Zr5CuIn4 (P4/mmm)
functional: r²SCAN
minimum zirconium–copper bond distance d_min: 2.84 Å
NN In–In separation: 3.13 Å
minimum zirconium–indium bond distance d_min: 3.13 Å
NN Zr–Zr separation: 3.13 Å

InTi2Cl8 (C2/m)
functional: r²SCAN+U+rVV10
minimum titanium–chlorine bond distance d_min: 2.21 Å
minimum indium–chlorine bond distance d_min: 3.11 Å

LaMg11Ag (C2/m)
functional: r²SCAN
minimum magnesium–silver bond distance d_min: 2.87 Å
NN Mg–Mg separation: 2.87 Å
minimum lanthanum–magnesium bond distance d_min: 3.60 Å

PtGaGe (F-43m)
functional: r²SCAN
minimum platinum–gallium bond distance d_min: 2.58 Å
minimum platinum–germanium bond distance d_min: 2.58 Å

Ni2Si (Pnma)
functional: r²SCAN
minimum nickel–silicon bond distance d_min: 2.29 Å

La4NiAl3O12 (I4/mmm)
functional: r²SCAN+U
minimum nickel–oxygen bond distance d_min: 1.85 Å
minimum aluminum–oxygen bond distance d_min: 1.86 Å
minimum lanthanum–oxygen bond distance d_min: 2.68 Å

Sn3Se2I2 (C2/m)
functional: r²SCAN+rVV10
minimum tin–selenium bond distance d_min: 2.78 Å
minimum tin–iodine bond distance d_min: 3.14 Å

NdRu2Si2 (I4/mmm)
functional: r²SCAN
minimum ruthenium–silicon bond distance d_min: 2.37 Å
minimum neodymium–ruthenium bond distance d_min: 3.23 Å